Simulation summary

[r²SCAN] Fe3NiAs4 (Pm): elastic tensor component C11 = 206 GPa, elastic tensor component C12 = 66.2 GPa, elastic tensor component C13 = 73.2 GPa, elastic tensor component C22 = 163 GPa, elastic tensor component C23 = 45.1 GPa, elastic tensor component C33 = 177 GPa